According to r2SCAN, AlRhYb [Pnma, no. 62] has a position of the reflectivity dip of 440 nm and a reflectance at the dip of 53 %.